compound, space group, functional, result, measured
Sr2ScPt3As4, P-4m2, DFT (r2SCAN), energy above the convex hull 104 meV per atom; crystal binding energy relative to isolated atoms 4.65 eV/atom; D(EF) 0.29 per eV per atom; γ_band 6.7 mJ/(mol K²); mass density 8.83 g/cm³; energy of formation including the spin-orbit interaction -1.023 eV/atom, -
SrSc₂Zn₉, R3̄m, DFT (r2SCAN), energy above the convex hull 28 meV per atom; crystal binding energy relative to isolated atoms 2.24 eV/atom; D(EF) 0.54 per eV per atom; γ_band 15.4 mJ/(mol K²); mass density 6.14 g/cm³, -
Rh₃Pt₃B₂, Cmcm, DFT (r2SCAN), energy above the convex hull 54 meV per atom; crystal binding energy relative to isolated atoms 5.95 eV/atom; D(EF) 0.65 per eV per atom; γ_band 12.32 mJ/(mol K²); mass density 14.74 g/cm³; energy of formation including the spin-orbit interaction -0.222 eV/atom, -
Y4NiTe, Pnma, DFT (r2SCAN), energy above the convex hull 36 meV per atom; crystal binding energy relative to isolated atoms 4.54 eV/atom; D(EF) 0.59 per eV per atom; γ_band 8.34 mJ/(mol K²); mass density 5.71 g/cm³; energy of formation including the spin-orbit interaction -0.636 eV/atom, -
V₄CoIr₅, P4/mmm, DFT (r2SCAN), energy above the convex hull 99 meV per atom; crystal binding energy relative to isolated atoms 6.34 eV/atom; D(EF) 0.97 per eV per atom; γ_band 22.9 mJ/(mol K²); mass density 15.06 g/cm³; energy of formation including the spin-orbit interaction -0.436 eV/atom, -
NiRhZn₃, Cmcm, DFT (r2SCAN), energy above the convex hull 50 meV per atom; crystal binding energy relative to isolated atoms 3.21 eV/atom; D(EF) 0.29 per eV per atom; γ_band 3.40 mJ/(mol K²); mass density 9.29 g/cm³, -
Zr5P2Se4, R-3m, r2SCAN+rVV10, energy above the convex hull 56 meV per atom; crystal binding energy relative to isolated atoms 5.91 eV/atom; D(EF) 0.27 per eV per atom; γ_band 7.0 mJ/(mol K²); mass density 6.05 g/cm³, -
β-YbAlB₄, -, DFT (r2SCAN), energy above the convex hull 0.0 meV per atom; crystal binding energy relative to isolated atoms 5.57 eV/atom; D(EF) 0.31 per eV per atom; γ_band 4.32 mJ/(mol K²); mass density 6.80 g/cm³; energy of formation including the spin-orbit interaction -0.517 eV/atom, Sommerfeld coefficient = 300 mJ/(mol K²) (β)
CrRu₂Zn, P4/mmm, DFT (r2SCAN), energy above the convex hull 83 meV per atom; crystal binding energy relative to isolated atoms 4.36 eV/atom; D(EF) 0.80 per eV per atom; γ_band 7.56 mJ/(mol K²); mass density 10.13 g/cm³, -
Hf₃Cu₂Al₃, Cmcm, DFT (r2SCAN), energy above the convex hull 61 meV per atom; crystal binding energy relative to isolated atoms 5.10 eV/atom; D(EF) 0.62 per eV per atom; γ_band 11.60 mJ/(mol K²); mass density 9.10 g/cm³; energy of formation including the spin-orbit interaction -0.391 eV/atom, -
PdPt5, Cmmm, DFT (r2SCAN), energy above the convex hull 16 meV per atom; crystal binding energy relative to isolated atoms 5.42 eV/atom; D(EF) 1.18 per eV per atom; γ_band 16.68 mJ/(mol K²); mass density 19.43 g/cm³; energy of formation including the spin-orbit interaction 0.005 eV/atom, -
Y₆CoTe₂, Amm2, r2SCAN+rVV10, energy above the convex hull 22 meV per atom; crystal binding energy relative to isolated atoms 4.74 eV/atom; D(EF) 0.78 per eV per atom; γ_band 16.65 mJ/(mol K²); mass density 5.89 g/cm³; energy of formation including the spin-orbit interaction -0.728 eV/atom, -